| crystal | symmetry | functional | calculated bandgap E_g for a single spin orientation [eV] |
|---|---|---|---|
| TiCoNiAl intermetallic | F-43m | HSE06 | 1.73 |
| LiZn3F8 | Cm | HSE06 | 7.30 |